Calculations on La₄N₂Te₃ (space group C2/m, monoclinic) with r²SCAN+rVV10 yield an electrons per atom (filled shells, Te 5s) of 1.7, a band centre from the valence band top (filled shells, Te 5s) of -9.94 eV, an electrons per atom (filled shells, Te 5p) of 4.6 and a band centre from the valence band top (filled shells, Te 5p) of -1.57 eV. With r2SCAN, we obtain for InZnNi₂ (space group Fm-3m, cubic) a permittivity at 633 nm (ε1) of -4.8 and a permittivity at 633 nm (ε2) of 9.8.